InV2 in I4/mmm by r2SCAN meta-GGA → cell volume V (Z = 2) 95.21 Å³
Cd4GeS5 in I4/mmm by r2SCAN meta-GGA → conventional cell volume 403.3 Å³, number of atoms in the cell 20, volume per atom 20.16 Å³
cubic perovskite Cl3CsCu by DFT (PBE) → unit cell volume (Z = 1) 123.5 Å³
Cu3GeO4 in Cm by rev-vdW-DF2 → conventional cell volume (16 atoms) 179.3 Å³
Cu2NiSn in Fm-3m by OFR2 → cell volume (16 atoms) 213.0 Å³
wurtzite GaP in P6_3mc by DFT (PBEsol) → volume of the conventional unit cell (4 atoms) 80.26 Å³, volume per atom 20.06 Å³
Co2NiSi2V in Pmn2_1 by DFT (PBE) → unit-cell volume 141.1 Å³, number of atoms in the cell 12, volume per atom 11.76 Å³
As2La2SSc4 in Cm by HSE06 hybrid DFT → conventional cell volume 434.7 Å³, number of formula units Z 2
In2Al3P2As3 in R3m by PET-OMAD-S (machine-learned potential) → unit cell volume (hexagonal axes) 716.1 Å³, number of formula units Z 3, volume per atom 23.87 Å³
ordered W0.5Mo0.5Se2 in Pmma by PET-MAD-S 1.6+D3(BJ) (machine-learned potential) → volume of the unit cell 250.1 Å³, number of atoms in the cell 12, volume per atom 20.84 Å³
α-AuTi3 by EAM (force field) → volume of the unit cell 72.30 Å³, number of formula units Z 1
CaPt2Zn3 in Cmcm by r2SCAN meta-GGA → unit cell volume 445.7 Å³, number of atoms in the cell 24